DFT results

tetragonal SnBr$_2$F$_2$ in No. 139 by rev-vdW-DF2 -> cell volume (Z = 2) 264.5 Å³, volume per atom 26.45 Å³
monoclinic WNbRbO$_6$ in No. 3 by r2SCAN -> cell volume (Z = 5) 621.9 Å³, volume per atom 13.82 Å³
Ba2MnCrO6 in P4/mmm by PBEsol (remark: not the ground state) -> cell volume V 117.2 Å³, number of atoms in the cell 10
ZrTeI in R-3m by r2SCAN+rVV10 -> volume of the unit cell (hexagonal axes) 562.3 Å³, number of atoms in the cell 18
Li4Al2GaBSe8 in C2 by PET-OMat-S (machine-learned potential) -> conventional cell volume 716.1 Å³, number of atoms in the cell 32
MoSTe in R3m by LDA -> conventional cell volume (hexagonal axes) 183.8 Å³, number of atoms in the cell 9, volume per atom 20.42 Å³
orthorhombic Lu$_3$GeSe$_2$ in No. 71 by HSE06 -> unit-cell volume 277.0 Å³, number of atoms in the cell 12
orthorhombic Mo$_3$Nb$_2$Ti in No. 35 by MACE-MPA-0 (machine-learned potential) -> volume of the unit cell (Z = 2) 201.1 Å³